{"formula": "Ti2MoFe6", "sg": "P63/mmc", "xc": "DFT-r2SCAN", "mass density [g/cc]": 7.37, "formation energy ΔEcp relative to the most competing phases [meV/atom]": 70, "cohesive energy [eV atom⁻¹]": 4.85, "density of states at the Fermi energy [per eV per atom]": 0.80}